Q: What does r2SCAN+rVV10 give for Ba1 Bi4 O12 Rb2 Tl1 (P4/mmm)?
A: The magnetic moment is 0.00 μB per formula unit.

Task: estimate the DFT-PBE result for Al1 Ga1 Ti6 (P-6m2).
Answer: total magnetic moment per formula unit 0.00 μB

Q: What does hybrid DFT (HSE06) give for Fe2InB2 (Cmmm) (remark: not the ground state)?
A: The total spin moment is 3.69 μB per formula unit.

Q: What does r2SCAN+rVV10 give for sulvanite (Cu3VS4)?
A: The total spin moment is 0.00 μB/formula unit.

Q: What does r2SCAN+D3(BJ) give for Ga1 Na1 O4 V1 (I-4) (remark: another spin order may be lower)?
A: The net magnetic moment is 1.00 μB/formula unit.

Q: What does DFT-PBE give for Sc3Fe20B6 (Fm-3m) (remark: another spin order may be lower)?
A: The total magnetic moment per formula unit is 38.34 μB.

Task: estimate the hybrid DFT (HSE06) result for Na2B7C2N4H3 (Pm).
Answer: magnetic moment per formula unit 0.00 μB

Q: What does r2SCAN+U give for Fe2 Ge1 Ni3 O8 (R-3m)?
A: The total magnetic moment per formula unit is 4.00 μB.

Task: estimate the r2SCAN+U result for Ba2 Co1 O6 Ti1 (C2/m).
Answer: magnetic moment 0.00 μB/formula unit

Task: estimate the DFT-PBEsol result for As3 Mn4 Ru8 Sb1 (Pm-3m) (remark: another spin order may be lower).
Answer: net magnetic moment 15.87 μB/formula unit

Task: estimate the DFT (r2SCAN) result for Fe1 Pt2 Ti1 (I4/mmm).
Answer: total spin moment 2.7 μB per formula unit

Q: What does r2SCAN+rVV10 give for Br8 In1 Pb2 Pu1 (P2/m)?
A: The total magnetic moment is 5.00 μB/formula unit.

Q: What does r2SCAN+U give for Ce1 Cl1 O3 Ti1 (C2/m)?
A: The net magnetic moment is 1.00 μB/formula unit.

Q: What does HSEsol give for Br5 La1 Li4 (R3m)?
A: The total magnetic moment is 0.00 μB/formula unit.

Q: What does DFT (r2SCAN) give for Cu16 Mo7 O32 Os1 (P1) (remark: the magnetic order is undecided)?
A: The total spin moment is 2.00 μB/formula unit.

Task: estimate the DFT (r2SCAN) result for As1 Cd1 K8 O24 Re1 Sr1 W4 (P1).
Answer: net magnetic moment 0.00 μB/formula unit

Task: estimate the r2SCAN+U result for Ni7 O21 Sr9 (R-3c) (remark: the magnetic order is undecided).
Answer: total spin moment 0.00 μB per formula unit

Q: What does SCAN+rVV10 give for Fe1 Hf1 O9 Ru1 Sr3 (P3m1) (remark: another spin order may be lower)?
A: The magnetic moment is 7.71 μB per formula unit.

Task: estimate the DFT (r2SCAN) result for La1 Mg1 N3 Ti1 (Fddd).
Answer: net moment 0.00 μB/formula unit

Q: What does r2SCAN+rVV10 give for Hf1 La3 O1 (Pm-3m)?
A: The total spin moment is 0.00 μB per formula unit.

Task: estimate the DFT (r2SCAN) result for NaCaN (P4/mmm).
Answer: total magnetic moment 0.00 μB/formula unit

Q: What does DFT (r2SCAN) give for Bi2 Fe4 O9 (Pbam)?
A: The magnetic moment is 0.00 μB/formula unit.

Q: What does DFT (r2SCAN) give for Ga1 Ni8 Pt3 (Cm)?
A: The magnetic moment is 6.40 μB per formula unit.

Task: estimate the DFT (r2SCAN) result for Ti3N2 (Immm).
Answer: magnetic moment 0.00 μB per formula unit

Task: estimate the r2SCAN+rVV10 result for MnFe3 (Pm-3m).
Answer: magnetic moment per formula unit 12.10 μB

Task: estimate the DFT (r2SCAN) result for Hf1 O6 Zr2 (Pca2_1).
Answer: magnetic moment 0.00 μB per formula unit

Task: estimate the DFT (r2SCAN) result for Bi1 Nb1 Ti1 W1 (P4/nmm).
Answer: total magnetic moment per formula unit 0.00 μB

Task: estimate the HISS result for Fe1 Hf3 (Pm-3n) (remark: not the ground state).
Answer: total magnetic moment 0.75 μB per formula unit

Task: estimate the DFT-PBE result for La1 Mn1 Mo1 O6 Tl1 (F-43m) (remark: another spin order may be lower).
Answer: net moment 3.46 μB/formula unit

Task: estimate the r2SCAN+U result for Br1 Co1 I3 K2 (P2_1) (remark: the magnetic order is undecided).
Answer: net magnetic moment 3.00 μB/formula unit

Task: estimate the hybrid DFT (HSE06) result for MnIr2Al4 (R-3m).
Answer: net moment 3.47 μB/formula unit

Q: What does DFT (r2SCAN) give for Mn3 Ni2 Sb2 (P-4m2)?
A: The total magnetic moment per formula unit is 4.95 μB.